Calculated properties

We ran r²SCAN+rVV10 on InYBa2S5 (Cmc2_1) (at 600 K) and found that its 50% quantile of the κ_L-weighted phonon frequency distribution is 41 1/cm and its 90% quantile of the κ_L-weighted phonon frequency distribution is 112 1/cm. We ran r2SCAN meta-GGA on Li2Si3O7 (Pbcm) (at 300 K) and found that its 50% quantile of the κ_L-weighted phonon frequency distribution is 101 1/cm and its 90% quantile of the κ_L-weighted phonon frequency distribution is 332 1/cm.